According to r²SCAN, Sc3LaSi3 (Immm, orthorhombic) (remark: the magnetic order is undecided) has a magnetic moment of 0.00 μB per formula unit. At the r²SCAN level, Na2KBP2 (I4/mmm, tetragonal) shows a magnetic moment of 0.00 μB per formula unit. At the r²SCAN level, Cd5ZnO6 (C2/m) shows a magnetic moment of 0.00 μB per formula unit. According to BEEF-vdW, MgCr2O4 (magnesium chromite) (Fd-3m, cubic) (remark: in its own antiferromagnetic order) has a magnetic moment of 0.00 μB per formula unit.